DFT results

Calculations on Li6Ti2O7 (P-1) with r²SCAN yield a mean Bader basin volume V_Bader of Li of 3.0 Å^3, a mean Bader basin volume V_Bader of Ti of 6.8 Å^3 and a mean Bader basin volume V_Bader of O of 15.0 Å^3.

Calculations on Na₄ZnFeO₆ (C2) with r2SCAN+U yield a mean Bader basin volume V_Bader of Na of 7.6 Å^3, a mean Bader basin volume V_Bader of Zn of 8.8 Å^3, a mean Bader basin volume V_Bader of Fe of 6.5 Å^3 and a mean Bader basin volume V_Bader of O of 13.9 Å^3.

Calculations on Y₂RhIn₈ (P4/mmm) with r²SCAN yield a mean Bader basin volume V_Bader of Y of 17.1 Å^3, a mean Bader basin volume V_Bader of Rh of 21.4 Å^3 and a mean Bader basin volume V_Bader of In of 25.3 Å^3.

Calculations on HoCo₃Ga₂ (P6/mmm) with r²SCAN yield a mean Bader basin volume V_Bader of Ho of 15.7 Å^3, a mean Bader basin volume V_Bader of Co of 14.0 Å^3 and a mean Bader basin volume V_Bader of Ga of 15.1 Å^3.

With r²SCAN, we obtain for Au8Al2Ge (C2/m) a mean Bader basin volume V_Bader of Au of 20.3 Å^3, a mean Bader basin volume V_Bader of Al of 6.2 Å^3 and a mean Bader basin volume V_Bader of Ge of 15.4 Å^3.

Calculations on Cs2NaBiCl6 (Fm-3m) with r2SCAN+rVV10 yield a mean Bader basin volume V_Bader of Cs of 39.7 Å^3, a mean Bader basin volume V_Bader of Na of 8.5 Å^3, a mean Bader basin volume V_Bader of Bi of 19.4 Å^3 and a mean Bader basin volume V_Bader of Cl of 34.1 Å^3.

With r2SCAN+rVV10, we obtain for RbTlCdSe₂ (C2/m) a mean Bader basin volume V_Bader of Rb of 28.7 Å^3, a mean Bader basin volume V_Bader of Tl of 36.4 Å^3, a mean Bader basin volume V_Bader of Cd of 21.7 Å^3 and a mean Bader basin volume V_Bader of Se of 37.5 Å^3.

Calculations on BaPtGeSi2 (I4mm) with r²SCAN yield a mean Bader basin volume V_Bader of Ba of 23.5 Å^3, a mean Bader basin volume V_Bader of Pt of 25.2 Å^3, a mean Bader basin volume V_Bader of Ge of 20.8 Å^3 and a mean Bader basin volume V_Bader of Si of 16.4 Å^3.

Calculations on Y₂NiPtAl₄ (Amm2) with r²SCAN yield a mean Bader basin volume V_Bader of Y of 16.0 Å^3, a mean Bader basin volume V_Bader of Ni of 26.9 Å^3, a mean Bader basin volume V_Bader of Pt of 36.0 Å^3 and a mean Bader basin volume V_Bader of Al of 13.2 Å^3.

With r²SCAN, we obtain for Zr₉Co₇In₁₄ (Fm3̄m) a mean Bader basin volume V_Bader of Zr of 15.4 Å^3, a mean Bader basin volume V_Bader of Co of 16.8 Å^3 and a mean Bader basin volume V_Bader of In of 23.6 Å^3.

Calculations on Rh₈InSb₂ (Immm) with r²SCAN yield a mean Bader basin volume V_Bader of Rh of 16.2 Å^3, a mean Bader basin volume V_Bader of In of 13.5 Å^3 and a mean Bader basin volume V_Bader of Sb of 16.9 Å^3.

Calculations on Pt₂Bi₃ (R3̄c) with r2SCAN+rVV10 yield a mean Bader basin volume V_Bader of Pt of 23.9 Å^3 and a mean Bader basin volume V_Bader of Bi of 26.7 Å^3.